Calculated properties

Task: estimate the PET-OMat-S (machine-learned potential) result for ordered GaAs0.875Sb0.125 in I-42m.
Answer: enthalpy of formation -0.30 eV per atom

Q: What does r²SCAN give for K2IrCl4F2 in C2/m?
A: The shortest Ir–F bond length is 1.94 angstrom, the shortest Ir–Cl bond length is 2.33 angstrom and the shortest K–F bond length is 2.72 angstrom.